DFT results

Within r²SCAN, Cs2Ag2F9 (C2/m) is found to have a density of 3.65 g/cc and a cohesive energy of the solid of 2.90 eV atom⁻¹.